Calculated properties

compound	space group	method	remark	net moment [μB/formula unit]
Sr2CoBi2O6	Cmmm	PBE+U	-	0.49
FeMnNi	I4mm	PBEsol+SOC	doubtful; another spin order may be lower	0.56
Cs$_{2}$Pt$_{4}$Cd$_{3}$	Ibam	DFT-r2SCAN	-	0.00
spinel Y$_{2}$MgTe$_{4}$	-	r²SCAN+rVV10	-	0.00
Pb$_{2}$LaO$_{3}$I	Pmma	HSE06+D3	-	0.00
Fe$_{2}$Pd$_{2}$Pt	I4/mmm	DFT-r2SCAN	-	7.37
skutterudite LaRu$_{4}$Sb$_{12}$	-	DFT-r2SCAN	-	0.00
Lu2TeO6	P42/mnm	DFT-HSE06	-	0.00
ScCuC	Pnma	DFT-r2SCAN	-	0.00
Rb3YV2O8	P-3m1	PBE+U	-	0.00
Mg$_{2}$HgTe$_{3}$	Imm2	DFT-r2SCAN	-	0.00
Co$_{6}$O$_{7}$	C2/m	r²SCAN+U+rVV10	-	0.00
SbNiF$_{6}$	R-3	WC	doubtful: it relaxed to a cell whose proportions differ from the given one's by over 8%; another spin order may be lower	1.21
Ba(OH)2·H2O	Pmn21	r²SCAN+rVV10	-	0.00
EuIn$_{2}$Ge$_{2}$	P4mm	DFT-PBE	another spin order may be lower	6.89
Bi$_{4}$O$_{7}$	P-1	DFT-HSE06	-	0.00